First-principles data

formula & space group & functional & result \\
\hline
MgCd4Zn2Te7 & Imm2 & DFT-PBEsol & conventional cell volume (Z = 2) 902.5 Å³ \\
As$_{2}$Ga$_{2}$InSb & Imm2 & DFT-r2SCAN & conventional cell volume (Z = 2) 318.4 Å³; volume per atom 26.53 Å³ \\
Ca$_{2}$Pd$_{2}$Zn intermetallic & C2/m & DFT-HSE06 & conventional cell volume (Z = 2) 217.8 Å³ \\
yttrium platinum germanide (Y$_{3}$Pt$_{2}$Ge$_{3}$) & Cmcm & DFT-r2SCAN & conventional cell volume (32 atoms) 652.8 Å³ \\
strontium calcium sulfide (Sr$_{3}$CaS$_{4}$) & Cmmm & SevenNet-l3i5 (machine-learned potential) & conventional cell volume 428.2 Å³; number of formula units Z 2; volume per atom 26.76 Å³ \\
O$_{5}$P$_{2}$ & C222$_{1}$ & DFT-r2SCAN & conventional cell volume 392.0 Å³; number of formula units Z 4; volume per atom 14.00 Å³ \\
magnesium palladium telluride (MgPdTe) & F$\bar{4}$3m & DFT-PBEsol & conventional cell volume 253.0 Å³; number of formula units Z 4; volume per atom 21.08 Å³ \\
GeSe$_{2}$Sn & Pmn2$_{1}$ & rev-vdW-DF2 & conventional cell volume 203.4 Å³; number of formula units Z 2 \\
IrCoNi2Al4 & Pmmm & DFT-PBEsol & conventional cell volume (Z = 1) 97.19 Å³ \\
magnesium cadmium zinc sulfide (MgCdZn$_{2}$S$_{4}$) & Pm & PET-OMAD-S+D3(BJ) (machine-learned potential) & conventional cell volume (8 atoms) 165.9 Å³ \\
EuNiZnAl$_{2}$ intermetallic & Fmm2 & DFT-r2SCAN & conventional cell volume 366.0 Å³; number of formula units Z 4 \\
barium strontium silicide (Ba$_{2}$SrSi) & P4/nmm & DFT-r2SCAN & conventional cell volume (Z = 4) 709.6 Å³ \\
zirconium tantalum carbide (ZrTa$_{7}$C$_{8}$) & P2/m & DFT-r2SCAN & conventional cell volume (16 atoms) 181.6 Å³ \\
indium antimonide (InSb) & P4/mmm & SCAN & conventional cell volume 56.70 Å³; number of atoms in the cell 2 \\
La$_{8}$FeGa$_{2}$ intermetallic & C2/m & DFT-r2SCAN & conventional cell volume (Z = 2) 663.7 Å³ \\
sodium lutetium selenide (NaLuSe$_{2}$) & R$\bar{3}$m & DFT-r2SCAN & conventional cell volume (hexagonal axes, 12 atoms) 294.3 Å³ \\